{"compound": "rhombohedral HfMoC2", "space_group": "R3m", "method": "PBEsol", "volume of the unit cell (hexagonal axes, 12 atoms) [Å³]": 134.4}
{"compound": "tetragonal PtTl2Se", "space_group": "I4/mcm", "method": "r²SCAN+rVV10", "volume of the conventional unit cell (Z = 4) [Å³]": 405.3, "volume per atom [Å³]": 25.33}
{"compound": "orthorhombic Ba4TiRuO8", "space_group": "Cmmm", "method": "HSE06", "unit cell volume (Z = 2) [Å³]": 427.2}
{"compound": "V2Au3N", "space_group": "P-3m1", "method": "PBEsol", "unit-cell volume [Å³]": 163.6, "number of formula units Z": 2}
{"compound": "rhombohedral ScTaC2", "space_group": "R-3m", "method": "r²SCAN", "volume of the conventional unit cell (hexagonal axes, Z = 3) [Å³]": 140.4}
{"compound": "chalcostibite CuSbS2", "method": "HSEsol", "unit cell volume [Å³]": 337.8, "number of atoms in the cell": 16, "volume per atom [Å³]": 21.11}
{"compound": "Ge7Sn", "space_group": "Pmn21", "method": "LDA", "conventional cell volume [Å³]": 370.8, "number of formula units Z": 2}
{"compound": "Cu3SeS2", "space_group": "R-3m", "method": "r²SCAN", "unit cell volume (hexagonal axes, Z = 6) [Å³]": 645.5}
{"compound": "Ca3SeTe2", "space_group": "P-6m2", "method": "PBE", "volume of the unit cell (6 atoms) [Å³]": 185.6}
{"compound": "tetragonal Cd2GePbP4", "space_group": "I-4", "method": "PBEsol", "volume of the unit cell (16 atoms) [Å³]": 387.5, "volume per atom [Å³]": 24.22}
{"compound": "double perovskite LiPr2OsO6", "method": "r²SCAN", "volume of the unit cell (20 atoms) [Å³]": 246.4}
{"compound": "ScMnPt2", "space_group": "P4/mmm", "method": "WC", "unit cell volume [Å³]": 61.87, "number of atoms in the cell": 4}